Calculated properties

orthorhombic Sr4Mn4O11 (Amm2, No. 38) by r²SCAN → net moment per formula unit 0.00 μB
monoclinic NiRh7Pd2 (C2, No. 5) by r2SCAN+rVV10 (remark: another spin order may be lower) → net moment per formula unit 3.38 μB
cubic GeSiH2 (P213, No. 198) by r²SCAN → net moment per formula unit 0.00 μB
rhombohedral Sr3CoIrO6 (R-3c, No. 167) by GGA-PBEsol → net moment per formula unit 3.97 μB
cubic MnRh2Ti (Fm-3m, No. 225) by RPBE → net moment per formula unit 4.79 μB
trigonal Li3YSb2 (P-3m1, No. 164) by r2SCAN+rVV10 → net moment per formula unit 0.00 μB
Y2FeAlC (P4/mmm) by r²SCAN → net moment per formula unit 0.00 μB
LaMn2GeN (Cmcm) by r2SCAN+rVV10 → net moment per formula unit 0.00 μB
orthorhombic CuMn2O5(OH) (Pmn21, No. 31) by r2SCAN+rVV10 → net moment per formula unit 0.00 μB
Ti2Tc3Mn (Cmcm) by GGA-PBE → net moment per formula unit 0.00 μB
orthorhombic LiMnP (Pnma, No. 62) by r²SCAN → net moment per formula unit 0.00 μB
tetragonal MnFePd6 (P4/mmm, No. 123) by WC → net moment per formula unit 8.74 μB